compound	symmetry	theory	drain-induced barrier lowering of the n-type transistor [mV/V]	mobility of electrons along the channel [cm²/(V s)]	rate at which polar phonons scatter the channel's electrons [per ps]	subthreshold swing of the n-type transistor [mV per decade]
orthorhombic HgBa2Se3	No. 62	HSE06	59	95.4	103.2	70